AlSbO4 in I4_1md / r2SCAN / unit-cell volume (24 atoms) 245.3 Å³ / volume per atom 10.22 Å³
C4O2Se4 in P21/c / r2SCAN+D3(BJ) / volume of the conventional unit cell (Z = 2) 380.0 Å³
K2NaTeSe2Cl in Amm2 / r2SCAN+rVV10 / unit-cell volume (14 atoms) 419.2 Å³
Al5RhW4 in P4/m / PBEsol / unit cell volume 147.2 Å³ / number of atoms in the cell 10
Nb3B5 in P-62m / r2SCAN / conventional cell volume 81.12 Å³ / number of formula units Z 1
Cr2Cu2Ca2TeS5 in Pm / HSE06 / unit cell volume 234.0 Å³ / number of formula units Z 1 / volume per atom 19.50 Å³
Pd6Sr2SiSb in C2/m / r2SCAN / conventional cell volume (20 atoms) 431.6 Å³
Tc4W3Zr in Im-3m / PBEsol / cell volume V (16 atoms) 245.6 Å³